Simulation summary

O22Si4Sr4Ti5 [C2/m, No. 12], hole carriers | r²SCAN + spin-orbit coupling (remark: The holes are so heavy that they may hop rather than move in bands, which the calculation assumes) | absolute Seebeck coefficient S(T = 600 K) at doping level N = 1e+18 cm⁻³: 729 μV/K | absolute Seebeck coefficient S(T = 600 K) at doping level N = 1e+19 cm⁻³: 530 μV/K | absolute Seebeck coefficient S(T = 600 K) at doping level N = 1e+20 cm⁻³: 332 μV/K | absolute Seebeck coefficient S(T = 600 K) at doping level N = 1e+21 cm⁻³: 129 μV/K
AlCa2O6Sb [P21/c, No. 14], hole carriers | HSE06 + spin-orbit coupling | absolute Seebeck coefficient S(T = 600 K) at doping level N = 1e+18 cm⁻³: 787 μV/K | absolute Seebeck coefficient S(T = 600 K) at doping level N = 1e+19 cm⁻³: 589 μV/K | absolute Seebeck coefficient S(T = 600 K) at doping level N = 1e+20 cm⁻³: 392 μV/K | absolute Seebeck coefficient S(T = 600 K) at doping level N = 1e+21 cm⁻³: 205 μV/K
stannite Cu2HgSiTe4 [I-42m], electrons | r²SCAN + spin-orbit coupling (remark: The undoped crystal's own electrons and holes change the coefficient by 10 μV/K or more up to 10¹⁸ per cm³ at 300 K, up to 10¹⁹ at 600 K and up to 10¹⁹ at 900 K, and the second set's often at heavier doping and lower temperature too. Those values hang on the gap, and on giving electrons and holes the same relaxation time. r2SCAN usually makes a gap too narrow. HSE06 gives these bands a gap of 0.65 eV) | absolute Seebeck coefficient S(T = 600 K) at doping level N = 1e+18 cm⁻³: -129 μV/K | absolute Seebeck coefficient S(T = 600 K) at doping level N = 1e+19 cm⁻³: -197 μV/K | absolute Seebeck coefficient S(T = 600 K) at doping level N = 1e+20 cm⁻³: -95 μV/K
TlYS2 [R-3m], holes | r²SCAN + spin-orbit coupling | absolute Seebeck coefficient S(T = 600 K) at doping level N = 1e+18 cm⁻³: 468 μV/K | absolute Seebeck coefficient S(T = 600 K) at doping level N = 1e+19 cm⁻³: 274 μV/K | absolute Seebeck coefficient S(T = 600 K) at doping level N = 1e+20 cm⁻³: 110 μV/K
Cu2MgS8Sn3 [R-3m, No. 166], free carriers (electrons) | HSE06 + spin-orbit coupling | absolute Seebeck coefficient S(T = 600 K) at doping level N = 1e+18 cm⁻³: -571 μV/K | absolute Seebeck coefficient S(T = 600 K) at doping level N = 1e+19 cm⁻³: -376 μV/K | absolute Seebeck coefficient S(T = 600 K) at doping level N = 1e+20 cm⁻³: -194 μV/K | absolute Seebeck coefficient S(T = 600 K) at doping level N = 1e+21 cm⁻³: -58 μV/K
LaPdScSe3 [P21/m, No. 11], hole carriers | HSE06 + spin-orbit coupling | absolute Seebeck coefficient S(T = 600 K) at doping level N = 1e+18 cm⁻³: -30 μV/K | absolute Seebeck coefficient S(T = 600 K) at doping level N = 1e+19 cm⁻³: 179 μV/K | absolute Seebeck coefficient S(T = 600 K) at doping level N = 1e+20 cm⁻³: 156 μV/K | absolute Seebeck coefficient S(T = 600 K) at doping level N = 1e+21 cm⁻³: 17 μV/K
B7Mg [Imma, No. 74], hole carriers | HSE06 + spin-orbit coupling | absolute Seebeck coefficient S(T = 600 K) at doping level N = 1e+18 cm⁻³: 706 μV/K | absolute Seebeck coefficient S(T = 600 K) at doping level N = 1e+19 cm⁻³: 508 μV/K | absolute Seebeck coefficient S(T = 600 K) at doping level N = 1e+20 cm⁻³: 311 μV/K | absolute Seebeck coefficient S(T = 600 K) at doping level N = 1e+21 cm⁻³: 124 μV/K
Li3O4Ta [P2/c, No. 13], hole carriers | r²SCAN + spin-orbit coupling | absolute Seebeck coefficient S(T = 600 K) at doping level N = 1e+18 cm⁻³: 824 μV/K | absolute Seebeck coefficient S(T = 600 K) at doping level N = 1e+19 cm⁻³: 626 μV/K | absolute Seebeck coefficient S(T = 600 K) at doping level N = 1e+20 cm⁻³: 429 μV/K | absolute Seebeck coefficient S(T = 600 K) at doping level N = 1e+21 cm⁻³: 240 μV/K
RhSbZr [F-43m, No. 216], hole carriers | HSE06 + spin-orbit coupling | absolute Seebeck coefficient S(T = 600 K) at doping level N = 1e+18 cm⁻³: 613 μV/K | absolute Seebeck coefficient S(T = 600 K) at doping level N = 1e+19 cm⁻³: 416 μV/K | absolute Seebeck coefficient S(T = 600 K) at doping level N = 1e+20 cm⁻³: 229 μV/K | absolute Seebeck coefficient S(T = 600 K) at doping level N = 1e+21 cm⁻³: 94 μV/K
ErAs [Fm-3m], electrons | DFT-HSE06 | absolute Seebeck coefficient S(T = 600 K) at doping level N = 1e+18 cm⁻³: -11 μV/K | absolute Seebeck coefficient S(T = 600 K) at doping level N = 1e+19 cm⁻³: -11 μV/K | absolute Seebeck coefficient S(T = 600 K) at doping level N = 1e+20 cm⁻³: -13 μV/K | absolute Seebeck coefficient S(T = 600 K) at doping level N = 1e+21 cm⁻³: -25 μV/K
Hf2La2O5S2 [I4/mmm, No. 139], hole carriers | HSE06 + spin-orbit coupling | absolute Seebeck coefficient S(T = 600 K) at doping level N = 1e+18 cm⁻³: 599 μV/K | absolute Seebeck coefficient S(T = 600 K) at doping level N = 1e+19 cm⁻³: 402 μV/K | absolute Seebeck coefficient S(T = 600 K) at doping level N = 1e+20 cm⁻³: 216 μV/K | absolute Seebeck coefficient S(T = 600 K) at doping level N = 1e+21 cm⁻³: 89 μV/K
B3Ca4O10Y [Cm, No. 8], free carriers (electrons) | r²SCAN + spin-orbit coupling | absolute Seebeck coefficient S(T = 600 K) at doping level N = 1e+18 cm⁻³: -556 μV/K | absolute Seebeck coefficient S(T = 600 K) at doping level N = 1e+19 cm⁻³: -360 μV/K | absolute Seebeck coefficient S(T = 600 K) at doping level N = 1e+20 cm⁻³: -182 μV/K | absolute Seebeck coefficient S(T = 600 K) at doping level N = 1e+21 cm⁻³: -58 μV/K
CdNa2Sb2Yb [Pmc21, No. 26], free carriers (electrons) | r²SCAN + spin-orbit coupling (remark: The undoped crystal's own electrons and holes change the coefficient by 10 μV/K or more up to 10²⁰ per cm³ at 300 K, up to 10²⁰ at 600 K and up to 10²¹ at 900 K, and the second set's often at heavier doping and lower temperature too. Those values hang on the overlap, and on giving electrons and holes the same relaxation time. r2SCAN can close a real gap. HSE06 gives these bands a gap of 0.68 eV) | absolute Seebeck coefficient S(T = 600 K) at doping level N = 1e+18 cm⁻³: -116 μV/K | absolute Seebeck coefficient S(T = 600 K) at doping level N = 1e+19 cm⁻³: -116 μV/K | absolute Seebeck coefficient S(T = 600 K) at doping level N = 1e+20 cm⁻³: -113 μV/K | absolute Seebeck coefficient S(T = 600 K) at doping level N = 1e+21 cm⁻³: -80 μV/K
AgIn3Se5 [P1], electrons | r²SCAN + spin-orbit coupling | absolute Seebeck coefficient S(T = 600 K) at doping level N = 1e+18 cm⁻³: -321 μV/K | absolute Seebeck coefficient S(T = 600 K) at doping level N = 1e+19 cm⁻³: -146 μV/K | absolute Seebeck coefficient S(T = 600 K) at doping level N = 1e+20 cm⁻³: -48 μV/K
Zn3InGaO6 [R3m], electrons | HSE06 + spin-orbit coupling | absolute Seebeck coefficient S(T = 600 K) at doping level N = 1e+18 cm⁻³: -408 μV/K | absolute Seebeck coefficient S(T = 600 K) at doping level N = 1e+19 cm⁻³: -217 μV/K | absolute Seebeck coefficient S(T = 600 K) at doping level N = 1e+20 cm⁻³: -72 μV/K
ordered Mg0.75Hg0.25Se [Pmn21, No. 31], free carriers (electrons) | HSE06 + spin-orbit coupling | absolute Seebeck coefficient S(T = 600 K) at doping level N = 1e+18 cm⁻³: -380 μV/K | absolute Seebeck coefficient S(T = 600 K) at doping level N = 1e+19 cm⁻³: -193 μV/K | absolute Seebeck coefficient S(T = 600 K) at doping level N = 1e+20 cm⁻³: -62 μV/K
CaK2O7V2 [P-1, No. 2], hole carriers | r²SCAN + spin-orbit coupling (remark: The holes are so heavy that they may hop rather than move in bands, which the calculation assumes) | absolute Seebeck coefficient S(T = 600 K) at doping level N = 1e+18 cm⁻³: 767 μV/K | absolute Seebeck coefficient S(T = 600 K) at doping level N = 1e+19 cm⁻³: 569 μV/K | absolute Seebeck coefficient S(T = 600 K) at doping level N = 1e+20 cm⁻³: 370 μV/K | absolute Seebeck coefficient S(T = 600 K) at doping level N = 1e+21 cm⁻³: 171 μV/K
1T-S2Zr, hole carriers | HSE06 + spin-orbit coupling | absolute Seebeck coefficient S(T = 600 K) at doping level N = 1e+18 cm⁻³: 638 μV/K | absolute Seebeck coefficient S(T = 600 K) at doping level N = 1e+19 cm⁻³: 440 μV/K | absolute Seebeck coefficient S(T = 600 K) at doping level N = 1e+20 cm⁻³: 243 μV/K | absolute Seebeck coefficient S(T = 600 K) at doping level N = 1e+21 cm⁻³: 88 μV/K
BaTiGeO5 [C2/c], holes | HSE06 + spin-orbit coupling | absolute Seebeck coefficient S(T = 600 K) at doping level N = 1e+18 cm⁻³: 836 μV/K | absolute Seebeck coefficient S(T = 600 K) at doping level N = 1e+19 cm⁻³: 637 μV/K | absolute Seebeck coefficient S(T = 600 K) at doping level N = 1e+20 cm⁻³: 439 μV/K | absolute Seebeck coefficient S(T = 600 K) at doping level N = 1e+21 cm⁻³: 242 μV/K
La2N4W [Fddd, No. 70], free carriers (electrons) | HSE06 + spin-orbit coupling | absolute Seebeck coefficient S(T = 600 K) at doping level N = 1e+18 cm⁻³: -477 μV/K | absolute Seebeck coefficient S(T = 600 K) at doping level N = 1e+19 cm⁻³: -282 μV/K | absolute Seebeck coefficient S(T = 600 K) at doping level N = 1e+20 cm⁻³: -114 μV/K
Bi2O5Si [C2/c, No. 15], free carriers (electrons) | HSE06 + spin-orbit coupling | absolute Seebeck coefficient S(T = 600 K) at doping level N = 1e+18 cm⁻³: -676 μV/K | absolute Seebeck coefficient S(T = 600 K) at doping level N = 1e+19 cm⁻³: -478 μV/K | absolute Seebeck coefficient S(T = 600 K) at doping level N = 1e+20 cm⁻³: -282 μV/K | absolute Seebeck coefficient S(T = 600 K) at doping level N = 1e+21 cm⁻³: -97 μV/K
vacancy-ordered double perovskite Cs2I6Pt, free carriers (electrons) | HSE06 + spin-orbit coupling | absolute Seebeck coefficient S(T = 600 K) at doping level N = 1e+18 cm⁻³: -552 μV/K | absolute Seebeck coefficient S(T = 600 K) at doping level N = 1e+19 cm⁻³: -355 μV/K | absolute Seebeck coefficient S(T = 600 K) at doping level N = 1e+20 cm⁻³: -171 μV/K | absolute Seebeck coefficient S(T = 600 K) at doping level N = 1e+21 cm⁻³: -44 μV/K
AgPrSn [P63mc, No. 186], free carriers (electrons) | DFT-HSE06 | absolute Seebeck coefficient S(T = 600 K) at doping level N = 1e+18 cm⁻³: -25 μV/K | absolute Seebeck coefficient S(T = 600 K) at doping level N = 1e+19 cm⁻³: -25 μV/K | absolute Seebeck coefficient S(T = 600 K) at doping level N = 1e+20 cm⁻³: -28 μV/K | absolute Seebeck coefficient S(T = 600 K) at doping level N = 1e+21 cm⁻³: -35 μV/K
AgCd2GaTe4 [I-42m, No. 121], hole carriers | r²SCAN + spin-orbit coupling (remark: The undoped crystal's own electrons and holes change the coefficient by 10 μV/K or more up to 10¹⁸ per cm³ at 900 K, and the second set's often at heavier doping and lower temperature too. Those values hang on the gap, and on giving electrons and holes the same relaxation time. r2SCAN usually makes a gap too narrow. HSE06 gives these bands a gap of 1.18 eV) | absolute Seebeck coefficient S(T = 600 K) at doping level N = 1e+18 cm⁻³: 556 μV/K | absolute Seebeck coefficient S(T = 600 K) at doping level N = 1e+19 cm⁻³: 361 μV/K | absolute Seebeck coefficient S(T = 600 K) at doping level N = 1e+20 cm⁻³: 184 μV/K | absolute Seebeck coefficient S(T = 600 K) at doping level N = 1e+21 cm⁻³: 65 μV/K